Formula & Space group & Method & Remark & Result \\
\hline
cubic O$_3$Sc$_2$ & Ia-3 & revTPSS & - & unit cell volume 958.4 Å³; number of formula units Z 16 \\
Hg$_4$Se$_5$TeZn$_2$ & P3m1 & PET-OMAD-S (machine-learned potential) & - & unit cell volume (Z = 1) 329.9 Å³ \\
S$_2$Se$_2$TaTl$_3$ & Fmm2 & HSE06+D3 & - & unit cell volume (32 atoms) 904.3 Å³ \\
calcium vanadium oxide (Ca$_2$V$_2$O$_7$) & C2/m & PET-OMat-S (machine-learned potential) & - & unit cell volume 339.1 Å³; number of formula units Z 2; volume per atom 15.41 Å³ \\
S$_3$Se$_4$TeW$_4$ & P3m1 & GFN1-xTB (tight binding) & - & unit cell volume 217.4 Å³; number of formula units Z 1 \\
copper niobium oxide (Cu$_3$NbO$_4$) & Cmmm & r²SCAN+rVV10 & - & unit cell volume 221.6 Å³; number of atoms in the cell 16 \\
montebrasite (AlHLiO$_5$P) & - & B3LYP & - & unit cell volume (Z = 2) 164.5 Å³ \\
intermetallic IrCu$_5$Al$_6$ & Pmmm & r2SCAN & - & unit cell volume (Z = 1) 155.9 Å³; volume per atom 12.99 Å³ \\
nickel manganese iridium oxide (Ni$_2$MnIrO$_6$) & R3 & r2SCAN & - & unit cell volume (hexagonal axes) 293.1 Å³; number of atoms in the cell 30 \\
BaPdTi2O6 & Cmmm & r²SCAN+rVV10 & - & unit cell volume (20 atoms) 326.2 Å³ \\
BaGaAlSe4 & P4/nbm & HSE06 & - & unit cell volume 411.4 Å³; number of formula units Z 2 \\
titanium tin hafnium sulfide (Ti$_2$SnHfS$_8$) & P3m1 & rev-vdW-DF2 & - & unit cell volume 248.7 Å³; number of atoms in the cell 12 \\
scandium platinum germanide (Sc$_2$Pt$_3$Ge) & P6$_3$/mmc & r2SCAN & - & unit cell volume (12 atoms) 203.0 Å³ \\
cesium thallium manganese fluoride (Cs$_2$TlMnF$_6$) & Fm-3m & PET-OMat-S (machine-learned potential) & - & unit cell volume (40 atoms) 815.6 Å³ \\
GeSe$_2$Y$_3$ & C2/m & HSE06 & - & unit cell volume (Z = 2) 293.3 Å³ \\
intermetallic TiFe$_4$In & F-43m & r2SCAN & doubtful & unit cell volume 330.8 Å³; number of formula units Z 4 \\
intermetallic PdNi$_3$ & C2/m & MACE-MPA-0 (machine-learned potential) & - & unit cell volume 193.9 Å³; number of atoms in the cell 16; volume per atom 12.12 Å³ \\
ordered Ba$_{0.5}$Ca$_{0.5}$Pd$_2$ & F-43m & r2SCAN & - & unit cell volume (24 atoms) 484.8 Å³; volume per atom 20.20 Å³ \\
CdPb$_2$S$_2$Se & C2 & HSE06 & - & unit cell volume 609.0 Å³; number of atoms in the cell 24; volume per atom 25.37 Å³ \\
nickel aluminum tantalum oxide (NiAlTaO$_6$) & P-31c & r²SCAN+U & - & unit cell volume (18 atoms) 170.8 Å³; volume per atom 9.490 Å³ \\
Cs2TlTiOF5 & I4mm & r2SCAN & - & unit cell volume 392.8 Å³; number of formula units Z 2; volume per atom 19.64 Å³ \\
MnNi2Au & Pmm2 & PBE & - & unit cell volume 53.68 Å³; number of atoms in the cell 4 \\
Al$_4$GaP$_2$Sb$_3$ & R3m & PBEsol & - & unit cell volume (hexagonal axes) 762.3 Å³; number of atoms in the cell 30 \\
magnesium tin nitride (MgSnN$_2$) & I4$_1$/amd & PBEsol & - & unit cell volume 179.1 Å³; number of formula units Z 4 \\
Heusler AlHfNi$_2$ & - & r2SCAN & - & unit cell volume (16 atoms) 219.6 Å³ \\
SmNi2Sn2 & P21/m, monoclinic & r2SCAN & - & unit cell volume (Z = 2) 194.2 Å³; volume per atom 19.42 Å³ \\
Cd$_5$S$_3$SeTe & R3m & PET-OMat-S (machine-learned potential) & - & unit cell volume (hexagonal axes) 862.8 Å³; number of atoms in the cell 30; volume per atom 28.76 Å³ \\
lutetium bismuth telluride (LuBiTe$_3$) & Fddd & r2SCAN & - & unit cell volume 2923 Å³; number of atoms in the cell 80; volume per atom 36.54 Å³ \\
MgZn3S4 & P-43m & r2SCAN & - & unit cell volume 162.6 Å³; number of formula units Z 1 \\
Zr2Pd2In & P42/mnm & r2SCAN & - & unit cell volume 385.0 Å³; number of atoms in the cell 20 \\
As$_3$Br$_4$Cd$_4$Sb & Cm & rVV10 & - & unit cell volume (24 atoms) 709.1 Å³ \\
tin silicide (SnSi$_5$) & Cmc2$_1$ & GFN1-xTB (tight binding) & - & unit cell volume (24 atoms) 596.2 Å³ \\